Calculated properties

compound; symmetry; case; method; result
tetragonal Ca2LaIn9; P4/mmm, #123; -; r2SCAN meta-GGA; "unscreened plasma energy of free electrons 5.86 eV; least unscreened plasma energy over polarisations 5.50 eV; lowest plasmon 11.62 eV; plasmonic quality −ε1/ε2 at 633 nm 1.4; sunlight absorbed by an opaque piece 21 %; daylight through a 10 nm film 22 %"
monoclinic AgZnGaSe3; Cm, #8; -; HSE06 hybrid DFT; least vertical distance from the electrons' band to the next, near its edge, in HSE06, up to 5 eV 1.89 eV
chalcopyrite GaAlN2; -; free carriers (electrons); HSE06 + spin-orbit coupling; "highest power factor over relaxation time (300 K) 5.5 ×10¹⁰ W/(m K² s); highest power factor over relaxation time (600 K) 19 ×10¹⁰ W/(m K² s); highest power factor over relaxation time (900 K) 39 ×10¹⁰ W/(m K² s)"
tetragonal MnPdN2; I-42d, #122; -; DFT (PBEsol); density of states within about 0.2 eV of the Fermi level 0.738 states/eV per atom
tetragonal Hf2Zn; I4/mcm, #140; -; r2SCAN meta-GGA; states at the Fermi level 0.72 per eV per atom
Co2Ni2Ir; C2/m; -; r2SCAN meta-GGA; magnetic moment 1.2 μB/atom
Sr5Cd2Sb5F; Cmcm; (001) surface, ending in half a plane of Sb over Sr and, on the other side, ending in half a plane of Sb over Sr2SbF; r2SCAN+rVV10; "mean surface energy 0.92 J/m²; mean tensile surface stress averaged over directions 0.6 N/m"
triclinic Na2HgIn2I6; P-1, #2; -; r2SCAN+rVV10; "nearest neighbours (Hg–In) 2.68 Å; nearest neighbours (In–I) 2.81 Å; nearest neighbours (Na–I) 3.17 Å"
hexagonal SrHOCl; P6_3mc, #186; (11-20) face, 10.3 Å slab; HSE06 hybrid DFT; surface ionization energy 7.0 eV
monoclinic Zr4CoRh3; Pm, #6; -; r2SCAN meta-GGA; "shear modulus 47.7 GPa; Young's modulus 130 GPa; Poisson ratio 0.36; density 8.61 g/cm³; hydrostatic bulk modulus 152 GPa; universal anisotropy index 0.43"
orthorhombic CsCuNpTe3; Cmcm, #63; -; r2SCAN+rVV10 shifted to the HSE06 gap; "refractive index at 589 nm (along a) 3.07; refractive index at 589 nm (along b) 2.63; refractive index at 589 nm (along c) 3.13"
BaIn2CrF8; P-1; -; r2SCAN + spin-orbit coupling; "magnetic anisotropy constant 0.30 MJ/m³; magnetic anisotropy energy 0.37 meV per magnetic atom; magnetic anisotropy field 3.2 T; magnetic hardness parameter 2.57; bound on the energy product 11 kJ/m³; spin magnetisation 0.24 T"
ZnAl2SiO6; Cmcm; -; r2SCAN meta-GGA; "density 4.28 g/cm³; energy above competing phases 36 meV/atom"
triclinic BaY2Si2O7F2; P-1, #2; T/K = 300; r2SCAN meta-GGA; "lattice thermal conductivity 3.0 W/(m K); isotopically pure lattice thermal conductivity 3.0 W/(m K); lattice thermal conductivity in 100 nm grains 2.2 W/(m K); lattice thermal diffusivity 1.3 mm²/s; isochoric heat capacity 2.27 MJ/(m³ K); heat capacity weighted anharmonic linewidth percent of frequency 2.0"
orthorhombic LaGe (lanthanum monogermanide); Pnma, #62; -; r2SCAN meta-GGA; "mean Bader basin volume (La) 25.7 Å³; mean Bader basin volume (Ge) 28.3 Å³"
WMo14Al; P4/mmm; -; r2SCAN meta-GGA; "mean Bader basin volume (W) 16.8 Å³; mean Bader basin volume (Mo) 15.9 Å³; mean Bader basin volume (Al) 9.5 Å³"